First-principles data

AsCdLaO (P4/nmm, no. 129), start: r²SCAN by G0W0 from r2SCAN => minimum direct gap from r²SCAN-based G₀W₀ 2.01 eV, energy difference between the lowest direct and fundamental quasiparticle gaps (G₀W₀, r²SCAN starting point) 0.00 eV
thorium titanium oxide ThTi2O6 (C2/m, no. 12), start: r²SCAN by G0W0 from r2SCAN => minimum direct gap from r²SCAN-based G₀W₀ 5.23 eV, energy difference between the lowest direct and fundamental quasiparticle gaps (G₀W₀, r²SCAN starting point) 0.29 eV